DFT results

orthorhombic SrCd2 in Imma was studied in HSE06, where its cell volume V equals 358.5 Å³, its number of atoms in the cell equals 12 and its volume per atom equals 29.88 Å³.
tetragonal TaMoWAl in I4/mmm was studied in optB88-vdW, where its cell volume V (Z = 4) equals 262.5 Å³.
Within PBEsol, CuGaSeS in I212121 is found to have a cell volume V of 316.8 Å³ and a number of atoms in the cell of 16.
tetragonal Ga2InP3 in I-4m2 was studied in PET-OMat-S (machine-learned potential), where its cell volume V (Z = 2) equals 271.6 Å³.
tetragonal ScCdIn2 in P4/mmm was studied in r2SCAN, where its cell volume V equals 87.76 Å³, its number of formula units Z equals 1 and its volume per atom equals 21.94 Å³.
Within r2SCAN, orthorhombic Ba2NpN3 in Cmme is found to have a cell volume V of 499.4 Å³ and a number of formula units Z of 4.
Within r2SCAN, tetragonal MgRuRhH5 in P4mm is found to have a cell volume V of 69.04 Å³ and a number of formula units Z of 1.
Within rigid-ion Morse (force field), orthorhombic BaZrSn2O7 in Imma is found to have a cell volume V (Z = 4) of 597.8 Å³.
Within GFN1-xTB (tight binding), InGaAl2P4 in Cm is found to have a cell volume V of 727.1 Å³ and a number of formula units Z of 4.
Within r2SCAN, WFe14Ge in Cmmm is found to have a cell volume V of 385.3 Å³ and a number of atoms in the cell of 32.
NiBO3 in R-3 was studied in r2SCAN+U, where its cell volume V (hexagonal axes) equals 250.5 Å³, its number of formula units Z equals 6 and its volume per atom equals 8.350 Å³.
Pb4CaTe5 in R-3m was studied in SevenNet-l3i5 (machine-learned potential), where its cell volume V (hexagonal axes, Z = 3) equals 1055 Å³.
Within PBEsol, rhombohedral CuInSi2O6 in R32 is found to have a cell volume V (hexagonal axes) of 263.8 Å³ and a number of atoms in the cell of 30.
triclinic FePdNi3 in P-1 was studied in r2SCAN, where its cell volume V (Z = 2) equals 118.0 Å³.
Within PET-MAD-S 1.6 (machine-learned potential), tetragonal Cs2NaLiSe2 in P-4m2 is found to have a cell volume V of 188.0 Å³ and a number of formula units Z of 1.
Within r2SCAN, trigonal Na2Hf(PO4)2 in P-3 is found to have a cell volume V of 180.3 Å³ and a number of formula units Z of 1.
Cu2OF2 in C2/m was studied in LDA, where its cell volume V equals 217.0 Å³ and its number of formula units Z equals 4.
orthorhombic Be2Zn2CdSSe4 in Imm2 was studied in r2SCAN, where its cell volume V equals 416.8 Å³ and its number of atoms in the cell equals 20.
Within r2SCAN+D4+SOC, InAlGa2As4 in I-4 is found to have a cell volume V of 381.1 Å³, a number of atoms in the cell of 16 and a volume per atom of 23.82 Å³.
Within r2SCAN, orthorhombic Ni5Zn2Sn in Cmmm is found to have a cell volume V (16 atoms) of 195.4 Å³.
Within GFN1-xTB (tight binding), B4PN3 in P-43m is found to have a cell volume V (8 atoms) of 59.06 Å³.
orthorhombic Sc2AlN3 in Pmmn was studied in LDA, where its cell volume V (12 atoms) equals 119.7 Å³ and its volume per atom equals 9.972 Å³.
Within PBEsol, orthorhombic Mg2Au3Cu in Cmmm is found to have a cell volume V of 386.6 Å³ and a number of formula units Z of 4.
Within PET-OMAD-S (machine-learned potential), BaN2 in I4/mmm is found to have a cell volume V of 107.6 Å³, a number of atoms in the cell of 6 and a volume per atom of 17.94 Å³.
tetragonal La2Ni4ZnSi3 in P-4m2 was studied in r2SCAN, where its cell volume V equals 162.8 Å³ and its number of formula units Z equals 1.
Within r2SCAN+D4, trigonal BaTlAs in P3m1 is found to have a cell volume V (Z = 1) of 100.2 Å³ and a volume per atom of 33.38 Å³.
monoclinic Sn3SiGe2O12 in P2 was studied in PBE, where its cell volume V equals 292.9 Å³, its number of atoms in the cell equals 18 and its volume per atom equals 16.27 Å³.
orthorhombic TiTa2W2C5 in Imm2 was studied in PET-OMat-S (machine-learned potential), where its cell volume V equals 214.8 Å³, its number of formula units Z equals 2 and its volume per atom equals 10.74 Å³.
Within BEEF-vdW, trigonal ordered Cd0.75Zn0.25S0.75Te0.25 in P3m1 is found to have a cell volume V of 219.8 Å³ and a number of atoms in the cell of 8.
Within r2SCAN, hexagonal SrRh6SiSb3 in P-6m2 is found to have a cell volume V of 191.3 Å³ and a number of formula units Z of 1.
zincblende Si0.5Ge0.5 was studied in PBEsol, where its cell volume V (8 atoms) equals 171.7 Å³ and its volume per atom equals 21.46 Å³.
orthorhombic Cu2MnTe3 in Imm2 was studied in r2SCAN, where its cell volume V (Z = 2) equals 319.8 Å³.